First-principles data

Calculations on the Li8PbO6 (2-1-16) surface (R-3, no. 148) (O termination above Li3O2) with r2SCAN yield a surface energy σ of 0.92 J m-2.

Calculations on the AcCu2Si2 (112) surface (I4/mmm, no. 139) with r2SCAN yield a surface energy σ of 1.18 J m-2.

Calculations on the SmCuSn (10-10) surface (P6_3mc, no. 186) (half a layer of Sm termination above CuSn) with r2SCAN yield a surface energy σ of 1.52 J m-2.

With r2SCAN+rVV10, we obtain for the (111) surface of Th5Ag2Sb (I4/mcm) a surface energy σ of 1.38 J m-2.

Calculations on the MgCN2 (11-20) surface (P6_3/mmc, no. 194) (6.5 Å thin film) with PBEsol yield a surface energy σ of 0.73 J m-2.

Calculations on the VIrCoAl (110) surface (F-43m, no. 216) (4.2 Å thin film) with HSE06 (remark: doubtful: it includes the strain energy of another functional's geometry) yield a surface energy σ of 2.69 J m-2.

Calculations on the FrAsSe3 (100) surface (P2_1, no. 4) (14.8 Å thin film) with PBEsol yield a surface energy σ of 0.28 J m-2.

With r2SCAN, we obtain for the Zr2AlN (10-11) surface (P6_3/mmc, no. 194) a surface energy σ of 1.74 J m-2.

With r2SCAN, we obtain for the BaMgZnP2 (410) surface (Pnma, no. 62) a surface energy σ of 0.72 J m-2.

With r2SCAN, we obtain for the MgCd2HgTe4 (11-20) surface (R3m, no. 160) (11.5 Å thin film) a surface energy σ of 0.27 J m-2.

With r2SCAN, we obtain for the (001) surface of Ba2IrO4 (I4/mmm) a surface energy σ of 0.42 J m-2.

Calculations on the La8GaAl7O24 (211) surface (Pm-3m, no. 221) with r2SCAN yield a surface energy σ of 1.94 J m-2.

Calculations on the (010) surface of Ba2InPbP (P21/m) (7.1 Å film) with PBEsol yield a surface energy σ of 0.61 J m-2.

Calculations on the (110) surface of Sr4FeSbO8 (Cmmm) (ending in half a plane of Fe over Sr) with r2SCAN+U yield a surface energy σ of 1.18 J m-2.

Calculations on the Sn4O3F2 (11-20) surface (R3, no. 146) with r2SCAN+rVV10 (remark: perhaps lowered by a distortion) yield a surface energy σ of 0.25 J m-2.

Calculations on the Ca2BN2Cl (10-14) surface (R-3m, no. 166) with r2SCAN yield a surface energy σ of 0.62 J m-2.